Calculated properties

formula, space group, case, theory, remark, result
Ti4AlSb2, I4/mcm, -, "r2SCAN+DMFT at 600 K with a fixed double counting, paramagnetic", -, charge gap of the paramagnetic DMFT solution 0.0 eV; DFT+DMFT mass enhancement factor 1.37; Sommerfeld coefficient γ per formula unit from DMFT 32.6 mJ/(mol K²); largest equal-time local moment ⟨m_z²⟩^(1/2) from dynamical mean-field theory (DMFT) 1.66 Bohr magnetons; largest screened local moment along one axis from paramagnetic DMFT 0.37 Bohr magnetons
Ca3La2N4, C2/m, -, r²SCAN, -, 5d-projected electron count per La site in the occupied bands 2.0; VBM-referenced center of mass of the occupied La 5d partial DOS -2.40 eV; 4f-projected electron count per La site in the occupied bands 0.2; VBM-referenced center of mass of the occupied La 4f partial DOS -1.27 eV; 2p-projected electron count per N site in the occupied bands 4.3; VBM-referenced center of mass of the occupied N 2p partial DOS -1.20 eV
Ca5Rh2Ag2, Cmce, -, r²SCAN, -, unscreened Drude plasma energy 2.39 eV; minimum unscreened plasma energy over polarizations 2.28 eV; lowest plasmon excitation energy 9.37 eV; −Re(ε)/Im(ε) at a wavelength of 633 nm 0.27; solar absorptivity of the opaque material 42 %; daylight transmission at 10 nm thickness 34 %
Ti3CuC, Cmcm, -, r²SCAN, -, copper electric field gradient (Vzz) -3.33 ×10²¹ V/m²; electric field gradient asymmetry η at the copper nucleus 0.95; absolute value of the nuclear quadrupole coupling constant of copper 17.7 MHz; highest zero-field quadrupole resonance frequency of the Cu nuclei 10.1 MHz; carbon electric field gradient (Vzz) 0.30 ×10²¹ V/m²; electric field gradient asymmetry η at the carbon nucleus 0.64
V3Sb/InAlP2 (001), -, -, r²SCAN, -, interfacial energy γ 0.25 J m-2
KTlCdF6, P312, -, r2SCAN shifted to the HSE06 gap, -, no(589 nm) 1.50; refractive index nc at 589 nm 1.47
O1-NiO2, P-3m1, self-trapped electron, r2SCAN+rVV10, no self-trapped carrier was found, self-trapping energy EST 0.00 eV
SrCaCuGe2Si, Fmmm, -, r²SCAN, -, formation energy per atom -0.57 eV/atom